* Ni4PdSe8 in C2/m: r2SCAN meta-GGA 3d-projected local density of states at the Fermi level per eV per nickel atom 0.56, 4d-projected local density of states at the Fermi level per eV per palladium atom 0.31, 4p-projected local density of states at the Fermi level per eV per selenium atom 0.46
* Sc5VN6 in C2/m: r2SCAN meta-GGA 3d-projected local density of states at the Fermi level per eV per scandium atom 0.072, 3d-projected local density of states at the Fermi level per eV per vanadium atom 1.37, 2p-projected local density of states at the Fermi level per eV per nitrogen atom 0.085